Simulation summary

ThCr2Si2-type BaCo2As2 by LDA (remark: other calculations of this phase find no net moment) => magnetic moment 0.79 μB/formula unit
Ba2IrInO6 (space group C2/m) by PBEsol => net magnetic moment per formula unit 2.00 μB
CuNbW2Se6 (space group P63/mcm) by r²SCAN+rVV10 => total magnetic moment 0.00 μB per formula unit
KAu2Cd4 (space group I4/mmm) by r2SCAN => magnetic moment 0.00 μB/formula unit
LiUO3 (space group R3c) by r²SCAN+U => total spin moment 0.00 μB/formula unit
Mg2ScTe4 (space group R-3m) by r²SCAN+rVV10 => total magnetic moment per formula unit 0.00 μB
NbWNi6 (space group P4/mmm) by r2SCAN => net magnetic moment 0.00 μB per formula unit
HfTaMn2 (space group P4/mmm) by PBEsol+SOC => magnetic moment 0.42 μB per formula unit
MnHfO3 (space group R3c) by PBE (remark: not the ground state) => total spin moment per formula unit 5.0 μB
Li7Pt2Ga (space group Imma) by PBE => total magnetic moment per formula unit 0.00 μB
Rb3GdBr6 (space group C2) by r2SCAN (remark: the magnetic order is undecided) => magnetic moment 7.0 μB per formula unit
Ba2UAu2S5 (space group C2/m) by PBEsol (remark: another spin order may be lower) => magnetic moment per formula unit 2.0 μB